{"compound": "strontium pyrotantalate (Sr2Ta2O7)", "space_group": "Cmcm, orthorhombic", "system": "arsenic-for-oxygen substitution (As_O) (site 4 of 5), 1 in 28", "method": "DFT (r2SCAN)", "mean dopant-site bond length (CN = 2) [Å]": 2.723, "relative variation of the volume per atom [%]": 2.812}